## cubic Cu3Ni (#225)
r2SCAN results
unscreened Drude plasma frequency ħω_p: 6.17 eV
plasmonic quality factor −ε1/ε2 at 633 nm: 0.63
solar absorptance at zero transmittance: 30 %
luminous transmittance of a 10 nm thick film: 27 %
avg. Im ε_inter for λ from 800 to 2500 nm: 29

## C22H8F14N2O4 (P-1)
r2SCAN results
r²SCAN bandgap excluding SOC: 2.17 eV

## orthorhombic CdTe (#58)
r2SCAN+rVV10 results
magnetic moment per atom: 0.0 μ_B/atom

## tetragonal Al8CaFe4 (#139)
PBEsol results
majority-spin plasma energy: 2.9 eV
majority-spin DOS at EF: 0.23 per eV per atom
majority-spin electron–phonon coupling constant λ: 0.24
majority-spin transport electron-phonon coupling constant: 0.25
plasma frequency of the minority-spin carriers: 2.4 eV
minority-spin density of states at the Fermi level: 0.45 per eV per atom

## BeZnS2 (P-4m2), +3% uniaxial strain along [001]
PBEsol results
ΔE vs. the undeformed cell: 3.890 meV/atom
axial stress under uniaxial loading (tensile positive): 2.727 GPa

## trirutile-type F6Li2Ti, +2.4% (100) biaxial strain
LDA results
remark: doubtful: the cell may not be fully relaxed
theoretical direct gap Eg,dir: 4.511 eV

## cubic CoGeTcTi (#216)
r2SCAN results
Ti 3d electron count per atom (filled states): 2.9
centroid of the occupied Ti 3d PDOS (E_VBM = 0): -2.71 eV
Tc 4d electron count per atom (filled states): 6.5
centroid of the occupied Tc 4d PDOS (E_VBM = 0): -2.61 eV
Co 3d electron count per atom (filled states): 8.0
centroid of the occupied Co 3d PDOS (E_VBM = 0): -2.31 eV

## Mn3Ru (Cmcm)
r2SCAN results
g(EF): 0.62 per eV per atom

## infinite-layer CaCuO2
r2SCAN results
phonon free energy Fph(50 K): 54 meV/atom
phonon free energy Fph(100 K): 53 meV/atom
phonon free energy Fph(200 K): 43 meV/atom
phonon free energy Fph(298 K): 25 meV/atom
phonon free energy Fph(600 K): -69 meV/atom
phonon free energy Fph(1000 K): -252 meV/atom

## monoclinic As2H2Hg3O8 (#15)
r2SCAN+rVV10 results
E_f: -1.0 eV/atom

## rhombohedral Al2In3PSb4 (#160), Sn_{Sb} defect (site 2 of 4), 1 out of 16
r2SCAN+rVV10 results
remark: doubtful: the moment doesn't fit the electron count, so bands are partly filled on this k-mesh
net spin magnetic moment per cell: 0.556 Bohr magnetons
maximum local spin moment: 0.103 Bohr magnetons

## WC-type NW(10-10) surface, terminated by N over W
r2SCAN results
work function Φ: 5.0 eV
experiment: NW (phase not stated): work function = 5 eV

## cubic BiRhTe (#198), temperature: 600, carriers: electrons, doping: 19
strained cells' stresses (r2SCAN+rVV10) results
longitudinal elastic constant supplied to AMSET: 190 GPa

## BN (F-43m), S on N's site next to Si on B's site
PBE0 results
double donor level (+2/+1) above Ev: 4.62 eV
donor level (+1/0) above Ev: 5.05 eV

## β-acetonitrile (C2H3N)
MN15-L results
remark: doubtful
effective mass of electrons: 1.50 m0

## tetragonal B4C4CaSr (#125)
r2SCAN results
effective mass of electrons: 0.73 m0